ZrMoS₃Te (space group P3m1) by r²SCAN+D3(BJ) → unit cell volume (Z = 1) 127.5 Å³
KRbCd2Rh2Cl12 (space group C2) by PBEsol → unit cell volume (36 atoms) 1015 Å³